| formula | space group | functional | remark | result |
|---|---|---|---|---|
| Sc2AlBP4 | No. 8 | r2SCAN | - | cell volume 308.5 Å³; number of atoms in the cell 16; volume per atom 19.28 Å³ |
| Mn2InGa | No. 123 | r2SCAN | doubtful | cell volume 65.46 Å³; number of formula units Z 1 |
| Cu2AsCl | No. 187 | PBE+D3(BJ) | - | cell volume 235.1 Å³; number of formula units Z 3; volume per atom 19.59 Å³ |
| AuBe5-type ZrNi5 | - | PBEsol | - | cell volume 288.6 Å³; number of formula units Z 4; volume per atom 12.03 Å³ |
| Ta3Se2 | No. 139 | optB86b-vdW | - | cell volume 194.0 Å³; number of atoms in the cell 10 |
| NiPd2F6 | P-31m | r2SCAN+U | - | cell volume 112.7 Å³; number of atoms in the cell 9 |
| CsBCl3 | No. 58 | r2SCAN+rVV10 | - | cell volume 532.2 Å³; number of formula units Z 4 |
| Ti3Pd5 | No. 123 | N12 | - | cell volume 121.5 Å³; number of atoms in the cell 8; volume per atom 15.19 Å³ |
| tin disulfide (SnS2) | No. 227 | r2SCAN | - | cell volume 1136 Å³; number of formula units Z 16 |
| t-hafnium oxide | - | PET-OMAD-S (machine-learned potential) | - | cell volume (Z = 2) 65.19 Å³ |
| Cs4SiCN4 | No. 12 | PET-MAD-S 1.6 (machine-learned potential) | - | cell volume 537.9 Å³; number of formula units Z 2 |
| GdGe26Si26N | R3m | r2SCAN | - | cell volume (hexagonal axes) 3426 Å³; number of atoms in the cell 162; volume per atom 21.15 Å³ |